| formula | symmetry | theory | remark | result |
|---|---|---|---|---|
| BiPdLi₂ | F-43m | r2SCAN+rVV10 | - | total magnetic moment per formula unit 0.00 μB |
| Mn7Fe | Im-3m | r²SCAN | - | total magnetic moment 4.90 μB/formula unit |
| VGaAg₂Te₄ | I-4 | BLYP | another spin order may be lower | total magnetic moment 2.0 μB per formula unit |
| Al₁₆Ru₇Sc₆ | Fm-3m | r²SCAN | - | total spin moment per formula unit 0.00 μB |
| BeSrCaFeO6 | F-43m | r²SCAN | another spin order may be lower | total spin moment 4.0 μB per formula unit |
| Ni₂Li₃NaK₂O₄ | C222 | PBEsol | another spin order may be lower | magnetic moment 2.00 μB/formula unit |
| GaMnCu₂Se₄ | I-42m | PBEsol | - | total spin moment per formula unit 4.0 μB |
| MgLaLiSb₂ | P3m1 | r²SCAN | - | net magnetic moment 0.00 μB/formula unit |
| Pb₉Fe₂Cs | P6/mmm | PBE | - | magnetic moment 0.00 μB/formula unit |
| Mg8Cd3InTe12 | P1 | HSEsol | - | net magnetic moment 0.00 μB per formula unit |
| BiLiS₂ | C2/m | r2SCAN+rVV10 | - | magnetic moment 0.00 μB per formula unit |
| Ti2ZnN | Cmcm | r²SCAN | - | net moment 0.00 μB/formula unit |
| Fe(NH₃)₂C₂O₄ | C2/c | r2SCAN+U+rVV10 | - | total magnetic moment 0.00 μB per formula unit |
| NiNaKF₄ | I4mm | r²SCAN | another spin order may be lower | total spin moment per formula unit 2.00 μB |
| NiK₂F₄ | I4/mmm | PBE | not the ground state | magnetic moment 2.00 μB per formula unit |
| GaAl4Sb5 | Imm2 | HSE06+D3 | - | net magnetic moment 0.00 μB per formula unit |
| Sc₃SbO₇ | C222₁ | r²SCAN | - | magnetic moment 0.00 μB/formula unit |
| AuSiAs | R3m | r2SCAN+rVV10 | - | total spin moment per formula unit 0.00 μB |
| Ni₅PdPt₄ | P4/mmm | PBEsol+SOC | - | total spin moment per formula unit 4.61 μB |
| perovskite VSmO₃ | - | r2SCAN+U | 4f moments left out | magnetic moment 0.00 μB/formula unit |
| Al₃Sc₂La₃O₁₂ | Ia-3d | r²SCAN | - | total magnetic moment per formula unit 0.00 μB |
| TiMgLi₂O₄ | P2₁/c | r²SCAN | - | magnetic moment 0.00 μB per formula unit |
| RhLaSiH | P4/nmm | r²SCAN | - | total magnetic moment 0.00 μB/formula unit |
| Ta3Cr2MoCo3Pt3 | P-1 | PBEsol | another spin order may be lower | total magnetic moment 1.67 μB per formula unit |